## trigonal BaMg$_2$BiSb (space group P3m1), temperature: 300, bands: hse06, carriers: electrons, doping: 19
AMSET (r2SCAN's bands fitted to HSE06's, with spin-orbit coupling) results
AMSET-calculated electron mobility μ$_e$ at 300 K: 83 cm²/Vs
AMSET electron mobility along the second-best axis at 300 K: 116 cm²/Vs
POP share of the total electron scattering rate at 300 K (pure crystal): 96 %
polar optical phonon scattering rate of electrons in the pure crystal at 300 K: 59.0 per ps
μ$_n$ from AMSET at 300 K and 10¹⁹ electrons/cm³: 133 cm²/Vs
σ (AMSET, n$_e$ = 10¹⁹ cm⁻³, T = 300 K): 213 S/cm